Simulation summary

* Pmmn Cu3Sn(100) on P41212 SiO2(101): r²SCAN+rVV10 with HSE06 band edges (remark: this method failed a lab check: a barrier's change between two metals on one substrate) n-type barrier height 3.15 eV, p-type barrier height 4.41 eV
* SrSi/c-BN(110) Schottky contact: r²SCAN with HSE06 band edges (remark: this method failed its lab check) n-type barrier height 1.53 eV, p-type barrier height 4.26 eV
* amorphous Al0.7B0.3O1.29N0.14/GaN heterojunction: r²SCAN with hybrid band edges (remark: a learned potential made the glass; this method failed a lab check: barrier for electrons) conduction band offset (CBO, Al0.7B0.3O1.29N0.14 minus GaN) 3.254 eV
* Cu(001)/MgGa2O4(001) interface: r²SCAN+rVV10 with HSE06 band edges n-type barrier height 1.47 eV
* PdCoO2/InP(110) Schottky contact: r²SCAN with HSE06 band edges (remark: this method failed a lab check: a barrier's change between two contacts on one III–V crystal; this method failed a lab check: a barrier's change between two nitrides or other such compounds on Si or Ge) n-type barrier height 0.54 eV, p-type barrier height 0.80 eV
* TiN(100) contact on Cu2ZnSiTe4(001): r²SCAN+rVV10 with HSE06 band edges (remark: this method failed a lab check: a barrier's change between two metals on one substrate) n-type barrier height 0.0812 eV, p-type barrier height 0.797 eV
* TiB/InAlAs2(001) Schottky contact: r²SCAN with HSE06 band edges (remark: this method failed its lab check) n-type barrier height 0.78 eV, p-type barrier height 0.58 eV
* VN(100) contact on Cs2ZrCl6(100): r²SCAN+rVV10 with HSE06 band edges (remark: this method failed a lab check: a barrier's change between two metals on one substrate) n-type barrier height 1.47 eV, p-type barrier height 3.45 eV
* NbPd3(001) contact on cubic CdSe(100): r²SCAN+rVV10 with HSE06 band edges (remark: this method failed a lab check: a barrier's change between two metals on one substrate) n-type barrier height 0.42 eV, p-type barrier height 0.97 eV
* WP2/H-terminated diamond(001) Schottky contact: r²SCAN with HSE06 band edges (remark: this method failed its lab check) n-type barrier height 4.89 eV, p-type barrier height 0.41 eV
* ErPt2/AlGaAs2(001) Schottky contact: r²SCAN with HSE06 band edges (remark: this method failed its lab check; 4f levels left out) n-type barrier height 0.50 eV, p-type barrier height 1.24 eV
* RuB2(001) contact on LiNbO3(11-20): r²SCAN+rVV10 with HSE06 band edges (remark: this method failed a lab check: a barrier's change between two metals on one substrate) n-type barrier height 1.11 eV, p-type barrier height 3.92 eV
* Y2C(10-14) contact on monoclinic HfZrO4(001) [ferroelectric hafnia (100)]: r²SCAN+rVV10 with HSE06 band edges (remark: this method failed a lab check: a barrier's change between two metals on one substrate) n-type barrier height 1.08 eV, p-type barrier height 4.64 eV
* Ag(111) contact on AgAlSe2(103), coincidence cell 2: r²SCAN+rVV10 with HSE06 band edges (remark: this method failed a lab check: a barrier's change between two metals on one substrate) n-type barrier height 0.901 eV, p-type barrier height 1.41 eV
* NiSb(10-11) contact on InP(100): r²SCAN+rVV10 with HSE06 band edges (remark: this method failed a lab check: a barrier's change between two metals on one substrate) n-type barrier height 0.654 eV, p-type barrier height 0.728 eV
* amorphous Al1O0.33N0.78 on InGaP2: r²SCAN with hybrid band edges (remark: a learned potential made the glass; this method failed its lab check) conduction band offset (CBO, Al1O0.33N0.78 minus InGaP2) 1.311 eV, valence band offset (VBO, barrier for holes from InGaP2 into Al1O0.33N0.78) 1.311 eV
* Mo2C(101) contact on BaH2(001): r²SCAN+rVV10 with HSE06 band edges (remark: this method failed a lab check: a barrier's change between two metals on one substrate) n-type barrier height 0.66 eV, p-type barrier height 3.22 eV
* Ti3AlN(110) contact on tetragonal PbTiO3(100): r²SCAN+rVV10 with HSE06 band edges (remark: this method failed a lab check: a barrier's change between two metals on one substrate) n-type barrier height 0.29 eV, p-type barrier height 2.57 eV
* CoAs/Si(001) Schottky contact: r²SCAN with HSE06 band edges (remark: this method failed its lab check) n-type barrier height 0.64 eV, p-type barrier height 0.48 eV
* RhSn2/c-BN(110) Schottky contact: r²SCAN with HSE06 band edges (remark: this method failed its lab check) n-type barrier height 2.34 eV, p-type barrier height 3.44 eV
* PdSb2(110) contact on cubic LaAlO3(110): r²SCAN+rVV10 with HSE06 band edges (remark: this method failed a lab check: a barrier's change between two metals on one substrate) n-type barrier height 1.25 eV, p-type barrier height 3.62 eV
* Si→As substitution at the NiSi(010)/Si(001) junction interface, 1.69×10¹⁴ per cm²: HSE06 (remark: a nearly equal site gives another shift; an idealized interface; the same calculation in r2SCAN failed its lab check) Schottky barrier height for electrons 0.48 eV, hole Schottky barrier height 0.67 eV
* HfOs on 3C-SiC(110): r²SCAN with HSE06 band edges (remark: this method failed its lab check) n-type barrier height 0.18 eV, p-type barrier height 2.05 eV
* Pb/Si(110) Schottky contact: r²SCAN with HSE06 band edges n-type barrier height 0.71 eV, p-type barrier height 0.41 eV; vs experimental value: Pb on Si: Schottky barrier for electrons = 0.61 eV (single crystal, (111) face, clean cleaved surface, I-V), Schottky barrier for holes = 0.55 eV (300 K)
* Ag(111)/LaAlO3(10−14) interface: r²SCAN+rVV10 with HSE06 band edges n-type barrier height 1.59 eV
* single-layer h-BN contacted by TiSe2: r²SCAN+rVV10 with HSE06 band edges n-type barrier height 4.314 eV, p-type barrier height 1.307 eV
* NbTe4(110) contact on CsAgO(110): r²SCAN+rVV10 with HSE06 band edges (remark: this method failed a lab check: a barrier's change between two metals on one substrate) n-type barrier height 1.97 eV, p-type barrier height 0.76 eV
* Mo(111) contact on Li2Te(111): r²SCAN+rVV10 with HSE06 band edges (remark: this method failed a lab check: a barrier's change between two metals on one substrate) n-type barrier height 0.05 eV, p-type barrier height 2.87 eV
* amorphous P0.5Si0.5O1.64N0.41/GaN heterojunction: r²SCAN with hybrid band edges (remark: a learned potential made the glass; this method failed a lab check: barrier for electrons) conduction band offset (CBO, P0.5Si0.5O1.64N0.41 minus GaN) 4.15 eV
* amorphous Nb2Sr2O7/4H-SiC heterojunction: r²SCAN with hybrid band edges (remark: a learned potential made the glass; this method failed a lab check: barrier for electrons) conduction band offset (CBO, Nb2Sr2O7 minus 4H-SiC) -0.197 eV
* Ti2InN(0001) contact on AlP(110): r²SCAN+rVV10 with HSE06 band edges (remark: this method failed a lab check: a barrier's change between two metals on one substrate) n-type barrier height 0.322 eV, p-type barrier height 1.94 eV
* Pm-3m Cu3Au(100) on I41/amd Mg2NF(001): r²SCAN+rVV10 with HSE06 band edges (remark: this method failed a lab check: a barrier's change between two metals on one substrate) n-type barrier height 1.52 eV, p-type barrier height 2.16 eV